Computed values

[r2SCAN] BaSF (C2/m): average on-site harmonic force constant for barium = 95 N/m, average on-site harmonic force constant for sulfur = 111 N/m, average on-site harmonic force constant for fluorine = 58 N/m
[r2SCAN] RuSbS (P21/c): average on-site harmonic force constant for ruthenium = 291 N/m, average on-site harmonic force constant for antimony = 194 N/m, average on-site harmonic force constant for sulfur = 204 N/m
[r2SCAN] YB4 (P4/mbm): average on-site harmonic force constant for yttrium = 145 N/m, average on-site harmonic force constant for boron = 322 N/m
[r2SCAN] SrAu2F8 (I422): average on-site harmonic force constant for strontium = 112 N/m, average on-site harmonic force constant for gold = 578 N/m, average on-site harmonic force constant for fluorine = 145 N/m